DFT results

Calculations on Cs2Tl3Cl5 [C2/m] with r2SCAN+rVV10 yield a principal component of the electric field gradient at the cesium site of -1.00 ×10²¹ V/m², an EFG asymmetry parameter η at the Cs site of 0.97, a size of the Cs NMR quadrupolar coupling CQ of 0.083 MHz and a highest nuclear quadrupole resonance frequency of cesium of 0.016 MHz. With r2SCAN, we obtain for La3Th2UN6 [C2/m] a principal component of the electric field gradient at the thorium site of 33.5 ×10²¹ V/m², an EFG asymmetry parameter η at the Th site of 0.06, a size of the Th NMR quadrupolar coupling CQ of 2522 MHz and a highest nuclear quadrupole resonance frequency of thorium of 756 MHz. With r2SCAN, we obtain for MgNi6Sn6 [P6/mmm] a principal component of the electric field gradient at the magnesium site of -0.61 ×10²¹ V/m², an EFG asymmetry parameter η at the Mg site of 0.00, a size of the Mg NMR quadrupolar coupling CQ of 2.95 MHz, a highest nuclear quadrupole resonance frequency of magnesium of 0.884 MHz, a principal component of the electric field gradient at the nickel site of -2.84 ×10²¹ V/m² and an EFG asymmetry parameter η at the Ni site of 0.53. With r2SCAN, we obtain for Ti2MoZn [P4/mmm] a principal component of the electric field gradient at the titanium site of 1.43 ×10²¹ V/m², an EFG asymmetry parameter η at the Ti site of 0.00, a size of the Ti NMR quadrupolar coupling CQ of 8.52 MHz, a highest nuclear quadrupole resonance frequency of titanium of 1.83 MHz, a principal component of the electric field gradient at the molybdenum site of 8.45 ×10²¹ V/m² and an EFG asymmetry parameter η at the Mo site of 0.00. With r2SCAN, we obtain for La2RuAl3 [P63/mmc] a principal component of the electric field gradient at the lanthanum site of 10.3 ×10²¹ V/m², an EFG asymmetry parameter η at the La site of 0.00, a size of the La NMR quadrupolar coupling CQ of 51.3 MHz, a highest nuclear quadrupole resonance frequency of lanthanum of 11.0 MHz, a principal component of the electric field gradient at the ruthenium site of 2.84 ×10²¹ V/m² and an EFG asymmetry parameter η at the Ru site of 0.00. Calculations on TiRh3Ge2 [P63/mmc] with r2SCAN yield a principal component of the electric field gradient at the titanium site of -3.01 ×10²¹ V/m², an EFG asymmetry parameter η at the Ti site of 0.00, a size of the Ti NMR quadrupolar coupling CQ of 18.0 MHz, a highest nuclear quadrupole resonance frequency of titanium of 3.85 MHz, a principal component of the electric field gradient at the germanium site of 9.74 ×10²¹ V/m² and an EFG asymmetry parameter η at the Ge site of 0.00. Calculations on PdSe6Br2 [P-1] with r2SCAN+rVV10 yield a principal component of the electric field gradient at the bromine site of 35.9 ×10²¹ V/m², an EFG asymmetry parameter η at the Br site of 0.05, a size of the Br NMR quadrupolar coupling CQ of 268 MHz and a highest nuclear quadrupole resonance frequency of bromine of 134 MHz. With r2SCAN, we obtain for La2Ru3Ga9 [Cmcm] a principal component of the electric field gradient at the lanthanum site of -3.22 ×10²¹ V/m², an EFG asymmetry parameter η at the La site of 0.49, a size of the La NMR quadrupolar coupling CQ of 16.1 MHz and a highest nuclear quadrupole resonance frequency of lanthanum of 3.36 MHz. Calculations on SrZnOSe [P212121] with r2SCAN yield a principal component of the electric field gradient at the strontium site of -7.83 ×10²¹ V/m², an EFG asymmetry parameter η at the Sr site of 0.18, a size of the Sr NMR quadrupolar coupling CQ of 57.7 MHz, a highest nuclear quadrupole resonance frequency of strontium of 9.60 MHz, a principal component of the electric field gradient at the zinc site of -4.95 ×10²¹ V/m² and an EFG asymmetry parameter η at the Zn site of 0.48. Calculations on MnZnB [Cmcm] with r2SCAN yield a principal component of the electric field gradient at the manganese site of -2.91 ×10²¹ V/m², an EFG asymmetry parameter η at the Mn site of 0.18, a size of the Mn NMR quadrupolar coupling CQ of 23.2 MHz, a highest nuclear quadrupole resonance frequency of manganese of 6.91 MHz, a principal component of the electric field gradient at the zinc site of -3.22 ×10²¹ V/m² and an EFG asymmetry parameter η at the Zn site of 0.06. With r2SCAN, we obtain for KTlSO4 [P21/m] a principal component of the electric field gradient at the potassium site of -1.97 ×10²¹ V/m², an EFG asymmetry parameter η at the K site of 0.20, a size of the K NMR quadrupolar coupling CQ of 2.88 MHz, a highest nuclear quadrupole resonance frequency of potassium of 1.45 MHz, a principal component of the electric field gradient at the thallium site of 2.10 ×10²¹ V/m² and an EFG asymmetry parameter η at the Tl site of 0.47. With r2SCAN, we obtain for Ba2Pd3CuGe4 [P-4m2] a principal component of the electric field gradient at the barium site of 1.38 ×10²¹ V/m², an EFG asymmetry parameter η at the Ba site of 0.50, a size of the Ba NMR quadrupolar coupling CQ of 7.90 MHz, a highest nuclear quadrupole resonance frequency of barium of 4.11 MHz, a principal component of the electric field gradient at the copper site of 1.33 ×10²¹ V/m² and an EFG asymmetry parameter η at the Cu site of 0.00. With r2SCAN, we obtain for Cs2Ac2IrO7 [R-3c] a principal component of the electric field gradient at the cesium site of -14.5 ×10²¹ V/m², an EFG asymmetry parameter η at the Cs site of 0.00, a size of the Cs NMR quadrupolar coupling CQ of 1.20 MHz, a highest nuclear quadrupole resonance frequency of cesium of 0.258 MHz, a principal component of the electric field gradient at the actinium site of -18.7 ×10²¹ V/m² and an EFG asymmetry parameter η at the Ac site of 0.06. With r2SCAN, we obtain for Mg8Rh2Bi3 [Cmmm] a principal component of the electric field gradient at the rhodium site of 1.76 ×10²¹ V/m² and an EFG asymmetry parameter η at the Rh site of 0.27. Calculations on Mg3Pd2Al [Fd-3m] with r2SCAN yield a principal component of the electric field gradient at the magnesium site of -1.76 ×10²¹ V/m², an EFG asymmetry parameter η at the Mg site of 0.39, a size of the Mg NMR quadrupolar coupling CQ of 8.46 MHz, a highest nuclear quadrupole resonance frequency of magnesium of 2.47 MHz, a principal component of the electric field gradient at the palladium site of -6.41 ×10²¹ V/m² and an EFG asymmetry parameter η at the Pd site of 0.00. Calculations on olivine-type NaSmGeO4 with r2SCAN yield a principal component of the electric field gradient at the sodium site of 1.16 ×10²¹ V/m², an EFG asymmetry parameter η at the Na site of 0.30, a size of the Na NMR quadrupolar coupling CQ of 2.92 MHz, a highest nuclear quadrupole resonance frequency of sodium of 1.48 MHz, a principal component of the electric field gradient at the germanium site of -6.21 ×10²¹ V/m² and an EFG asymmetry parameter η at the Ge site of 0.97.